{"compound": "Ni₂Ga₃", "space_group": "P-3m1, No. 164", "method": "r²SCAN", "CV at 50 K [J/(mol K)]": 29.0, "CV at 100 K [J/(mol K)]": 75.5, "CV at 200 K [J/(mol K)]": 108.0, "CV at 298 K [J/(mol K)]": 116.5, "CV at 600 K [J/(mol K)]": 122.5, "CV at 1000 K [J/(mol K)]": 124.0}